Compound & Space group & Functional & Remark & Result \\
\hline
monoclinic BaYLiTe$_{3}$ & P2$_{1}$/m & DFT-PBEsol & - & unit cell volume 389.0 Å³; number of atoms in the cell 12; volume per atom 32.42 Å³ \\
CsCl-type AlCo & - & DFT-PBE & doubtful & volume of the unit cell (Z = 1) 23.19 Å³ \\
tetragonal Ti$_{2}$AuH$_{2}$ & I4/mmm & rev-vdW-DF2 & - & conventional cell volume (Z = 2) 109.0 Å³ \\
α-Li$_{3}$N & - & DFT-PBEsol & - & cell volume 43.42 Å³; number of formula units Z 1 \\
LaPu2I6 & C2/m & r²SCAN+rVV10 & - & volume of the conventional unit cell (Z = 2) 705.2 Å³ \\
In4AsSb3 & Pmm2 & optB88-vdW & - & volume of the unit cell 275.7 Å³; number of atoms in the cell 8 \\
hcp Y & - & PET-OMat-S (machine-learned potential) & - & volume of the unit cell (2 atoms) 65.71 Å³ \\
triclinic Cs$_{6}$PdGe$_{2}$S$_{8}$ & P$\bar{1}$ & rev-vdW-DF2 & - & cell volume (17 atoms) 556.4 Å³ \\
tetragonal CaPt$_{2}$Ga$_{2}$ & I4/mmm & r²SCAN+rVV10 & - & conventional cell volume (10 atoms) 187.5 Å³; volume per atom 18.75 Å³ \\
cubic Sr$_{2}$CdH$_{6}$ & Fm$\bar{3}$m & PET-OMAD-S (machine-learned potential) & - & volume of the conventional unit cell 447.8 Å³; number of atoms in the cell 36 \\
cubic TiTaW$_{2}$ & F$\bar{4}$3m & DFT (r2SCAN) & - & cell volume V 262.7 Å³; number of formula units Z 4 \\
half-Heusler TiNiGe & F$\bar{4}$3m & DFT-PBEsol & - & unit-cell volume (12 atoms) 174.8 Å³; volume per atom 14.57 Å³ \\
Sr3MoO6 & P21/c & DFT (r2SCAN) & - & unit cell volume (Z = 2) 293.8 Å³ \\
HoFe3B2 & P6/mmm & PET-OMat-S (machine-learned potential) & - & unit cell volume (Z = 1) 67.08 Å³ \\
orthorhombic B$_{2}$Se$_{2}$ClF & Amm2 & r²SCAN+D4 & - & volume of the unit cell 561.3 Å³; number of atoms in the cell 24 \\
rhombohedral CdZn$_{3}$Se$_{2}$Te$_{2}$ & R3m & r²SCAN+rVV10 & - & cell volume V (hexagonal axes) 640.6 Å³; number of formula units Z 3; volume per atom 26.69 Å³ \\
rhombohedral TaTi$_{2}$N$_{3}$ & R32 & rSCAN & - & volume of the conventional unit cell (hexagonal axes) 181.3 Å³; number of formula units Z 3 \\
rhombohedral SrSc$_{2}$SnO$_{6}$ & R32 & DFT-PBEsol & - & volume of the conventional unit cell (hexagonal axes) 381.9 Å³; number of formula units Z 3 \\
TiMoAlC & P63mc & DFT (r2SCAN) & - & cell volume (Z = 2) 107.0 Å³; volume per atom 13.38 Å³ \\
rhombohedral Ag$_{2}$MgHgCl$_{6}$ & R3 & DFT (r2SCAN) & - & cell volume V (hexagonal axes) 697.5 Å³; number of formula units Z 3 \\
CsLiMgO2 & C2/m & MACE-MPA-0 (machine-learned potential) & - & unit cell volume 322.1 Å³; number of formula units Z 4 \\
rhombohedral MgTiN$_{2}$ & R$\bar{3}$m & r²SCAN+rVV10 & - & volume of the conventional unit cell (hexagonal axes, 12 atoms) 116.6 Å³; volume per atom 9.720 Å³ \\
hexagonal Mg$_{5}$Cu & P$\bar{6}$2m & DFT (r2SCAN) & - & cell volume V (Z = 1) 118.1 Å³; volume per atom 19.68 Å³ \\
Ho2Nb3Ge4 & Pnma & DFT (r2SCAN) & - & unit cell volume (Z = 4) 672.5 Å³ \\